Calculated properties

niobium selenide Nb5Se4 [I4/m, tetragonal]
functional: DFT-PBEsol
remark: doubtful: the average over energy may be far from the value at the Fermi level itself, and can even change the other way
density of states within about 0.4 eV of the Fermi level: 0.551 states/eV per atom

Pb2CdI6 [P-31m]
functional: r2SCAN+rVV10
rms displacement at 298 K (Pb, c): 0.205 Å
rms displacement at 298 K (Pb, perpendicular to c): 0.153 Å
rms displacement at 298 K (Cd, c): 0.201 Å
rms displacement at 298 K (Cd, perpendicular to c): 0.171 Å
rms displacement at 298 K (I, c): 0.168 Å
rms displacement at 298 K (I, perpendicular to c): 0.169 Å

Ag3GeS4 [I-42m, tetragonal]
functional: DFT-r2SCAN
formation energy: -0.23 eV/atom

F2MnSr2Te2 [P-4m2, tetragonal]
functional: DFT-r2SCAN
energy above hull: 5 meV/atom
cohesive energy: 4.44 eV/atom
density: 5.05 g/cm³
formation energy with spin-orbit coupling: -2.563 eV/atom

intermetallic Fe2Rh3Ir4 [C2/m, monoclinic]
functional: DFT-r2SCAN
field gradient Vzz (Fe): -2.31 ×10²¹ V/m²
field gradient's asymmetry (Fe): 0.70

intermetallic Sr5Au2Bi [I4/mcm, tetragonal]
functional: DFT-r2SCAN
mean Bader basin volume (Sr): 25.3 Å³
mean Bader basin volume (Au): 44.5 Å³
mean Bader basin volume (Bi): 65.4 Å³

As3Co3NiS5 [R3, rhombohedral]
functional: DFT-r2SCAN
resistivity times mean free path along worst axis: 43.8 ×10⁻¹⁶ Ω m²
spin polarisation of current: 100 %

cubic Laves phase Pt2Y
functional: DFT-r2SCAN
states at the Fermi level per eV per atom of its element (Y 4d): 0.49
states at the Fermi level per eV per atom of its element (Pt 5d): 0.22

Heusler MnNi2Sn [Fm-3m, cubic]
functional: DFT-r2SCAN
wavelength (dip in reflectance): 480 nm
reflectance (dip in reflectance): 34 %

Rb3LiCo2Br8 [P-3m1]
functional: r2SCAN+U+rVV10
net magnetic moment: 0.00 μB/atom

radium lanthanum zinc oxide RaLa2ZnO5 [I4/mcm, tetragonal]
functional: DFT-r2SCAN
electrons per atom (filled shells, O 2p): 5.0
band centre from the valence band top (filled shells, O 2p): -1.62 eV

NbPt3 [Pmmn], (102) surface
functional: DFT-r2SCAN
work function: 5.03 eV

LaRhO3 [Pnma], F on O's site, site 8d at 0.2 0.55 0.7
functional: r2SCAN with HSE06 band edges
remark: further charges may be stable
emission width at 300 K (hole capture at charge 0): 0.34 eV

intermetallic Pd4Ag3Zn2 [C2/m, monoclinic]
functional: DFT-r2SCAN
field gradient Vzz (Zn): 2.07 ×10²¹ V/m²
field gradient's asymmetry (Zn): 0.44
quadrupole coupling size (Zn): 6.12 MHz
highest NQR line (Zn): 1.77 MHz

intermetallic Ni3Au2CuSn2 [Pm, monoclinic], v_{Au} (q = 0) defect (next to 2 Au, 6 Ni and 4 Sn), supercell size: 32 atoms, reference: pure elements
functional: MACE-MPA-0 (machine-learned potential)
formation energy: 0.20 eV

Er3Si5 on Si(111), with segregated Au
functional: DFT-r2SCAN
interface energy: 0.271 J/m²

β-NaO7P2Ti
functional: r2SCAN+U
bulk modulus: 72 GPa

BrO4Y3 [Cmcm, orthorhombic], Cl_{O} defect, 4c site (0, 0.57, 0.25), most favorable growth conditions for this defect
functional: r2SCAN with HSE06 band edges
remark: further charges may be stable
formation energy with Fermi level in mid gap: -0.58 eV

lithium scandium oxide LiScO2 [I4_1/amd, tetragonal], Zr_{Sc} defect
functional: DD-RSH-CAM
transition level above valence band (+1/0): 6.58 eV
transition level below conduction band (+1/0): 0.87 eV
transition level above valence band (0/-1): 7.01 eV
transition level below conduction band (0/-1): 0.44 eV
transition level above valence band (-1/-2): 7.24 eV
transition level below conduction band (-1/-2): 0.21 eV

intermetallic Pd5ZnBi [P4/mmm, tetragonal]
functional: DFT-PBEsol
elastic constant C33: 193.4 GPa
elastic constant C44: 68.45 GPa
Poisson's ratio (Hill average): 0.352
longitudinal speed of sound in a polycrystal: 4.334 km/s
transverse speed of sound in a polycrystal: 2.071 km/s
elastic Debye temperature: 271.3 K

CsBrF2 [R-3m]
functional: DFT-PBEsol
static dielectric constant: 5.6

Nb5Mo4Ru [P4/mmm]
functional: DFT-r2SCAN
colour CIELAB (L*): 81
colour CIELAB (a*): 2
colour CIELAB (b*): 3
colour CIELAB (C*): 3

intermetallic Pd5Tl3 [C2/c, monoclinic]
functional: DFT-r2SCAN
net magnetic moment: 0.00 μB/atom

SSeW [P-3m1, trigonal], (0001) face, outermost layer Se, subsurface W, from the bulk band edges
functional: DFT-HSE06
surface ionization energy: 4.84 eV